Computed values

r²SCAN+U+rVV10 predicts that triclinic CsSrCo2Br8 [#2] has a valence-band hole effective mass at an angle of 6° to c of 4.2 m₀, a hole mass along an axis tilted 15° from [1−10] of 12 m₀ and a hole mass along an axis tilted 21° from [110] of 20 m₀.
r²SCAN+U predicts that CaMn6SiO12 [I41/acd] has a m_h (∥ ab) of 3.4 m₀ and a hole effective mass along c of 2.5 m₀.
r²SCAN+rVV10 predicts that triclinic AuP10 [#2] has a hole effective mass m_h* at 19° from the b* axis of 0.58 m₀, a hole mass along an axis tilted 7° from [10−1] of 2.2 m₀ and an effective mass of holes at 30° to the a-axis of 22 m₀.
r2SCAN gives trigonal RbK2Gd(AsO4)2 [#164] a m_h (∥ ab) of 6.0 m₀ and a hole effective mass along c of 4.3 m₀.
r2SCAN gives CdGeN2 [Pna21] a hole effective mass along c of 0.82 m₀, an effective mass of holes in the a direction of 1.9 m₀ and a m_h* (∥ b) of 3.8 m₀.
r²SCAN+U+rVV10 gives trigonal TlRhVCl6 [#149] a m_h (∥ ab) of 13 m₀ and a hole effective mass along c of 2.6 m₀.
r2SCAN predicts that orthorhombic Sr2ZnHfS5 [#36] has a hole effective mass along c of 0.78 m₀, an effective mass of holes in the a direction of 1.0 m₀ and a m_h* (∥ b) of 1.7 m₀.
r2SCAN predicts that La2MoO6 [I-42m] has a m_h (∥ ab) of 1.7 m₀.
r2SCAN gives Rb2TiTeO6 [R3] a m_h (∥ ab) of 14 m₀ and a hole effective mass along c of 15 m₀.
r²SCAN+rVV10 predicts that monoclinic I2Cl [#5] has a valence-band hole effective mass at an angle of 15° to c of 0.96 m₀, a m_h* (∥ b) of 3.2 m₀ and a m_h* (15° from a*) of 4.9 m₀.
r2SCAN predicts that monoclinic K6H2ClF3 [#12] has a m_h* (∥ b) of 2.9 m₀.
r²SCAN+rVV10 gives triclinic C2H7O2N3 [#2] a m_h* (13° from a*) of 2.4 m₀, a hole mass along an axis tilted 14° from [1−1−1] of 4.6 m₀ and a hole mass along an axis tilted 10° from [01−1] of 14 m₀.
r²SCAN+rVV10 gives triclinic C22H32N12O10Zn [#2] a valence-band hole effective mass at an angle of 4° to c of 6.9 m₀, a hole effective mass m_h* at 9° from the b* axis of 8.8 m₀ and a m_h* (13° from a*) of 24 m₀.
r²SCAN+rVV10 gives orthorhombic Sr3PbTe4 [#47] a m_h* (∥ b) of 0.098 m₀, an effective mass of holes in the a direction of 3.8 m₀ and a hole effective mass along c of 4.3 m₀.
r²SCAN+rVV10 gives orthorhombic LiBaLuSe3 [#63] a hole effective mass along c of 0.40 m₀, an effective mass of holes in the a direction of 1.0 m₀ and a m_h* (∥ b) of 1.2 m₀.
r2SCAN gives monoclinic ordered CuTe0.5S1.5 [#9] a m_h* (∥ b) of 1.1 m₀, a hole mass along an axis tilted 18° from [10−1] of 1.2 m₀ and a hole mass along an axis tilted 10° from [101] of 3.2 m₀.
r²SCAN+rVV10 gives monoclinic CsPrTiS4 [#11] a m_h* (∥ b) of 0.55 m₀, an effective mass of holes at 2° to the a-axis of 2.7 m₀ and a hole effective mass at 2° from the normal to the ab plane of 11 m₀.
r2SCAN gives rhombohedral BaHf(BO3)2 [#167] a m_h (∥ ab) of 2.8 m₀ and a hole effective mass along c of 6.2 m₀.
r2SCAN gives monoclinic CuHgPuO5 [#15] a m_h* (∥ b) of 2.4 m₀, a m_h* (6° from a*) of 4.8 m₀ and a valence-band hole effective mass at an angle of 6° to c of 5.4 m₀.
r2SCAN predicts that orthorhombic KNa2AgO2 [#58] has a hole effective mass along c of 3.7 m₀ and an effective mass of holes in the a direction of 7.8 m₀.
r²SCAN+rVV10 gives rhombohedral CsRbAuBr [#160] a m_h (∥ ab) of 2.8 m₀ and a hole effective mass along c of 48 m₀.
r²SCAN+rVV10 predicts that monoclinic Rb2Hg3Sn2S8 [#14] has a m_h* (∥ b) of 2.6 m₀, a hole effective mass along c of 6.6 m₀ and a hole effective mass along a* of 22 m₀.
r²SCAN+rVV10 predicts that Tl3SmSb2Se6 [C2/m] has an effective mass of holes at 20° to the a-axis of 0.85 m₀, a m_h* (∥ b) of 1.1 m₀ and a hole effective mass at 20° from the normal to the ab plane of 1.6 m₀.
r²SCAN+rVV10 gives rhombohedral AcBrClF [#160] a m_h (∥ ab) of 2.7 m₀ and a hole effective mass along c of 0.64 m₀.